tetragonal Al2 Mn3 Nb1 [P4/mmm] was studied in LDA, where its density of states within about 0.2 eV of the Fermi energy equals 0.969 states/eV per atom, its spin polarization near E_F equals -73.18 % and its maximum local spin moment equals 1.727 Bohr magnetons.
Ca3Rh [Pnma] was studied in r²SCAN, where its DOS at E_F equals 0.53 per eV per atom.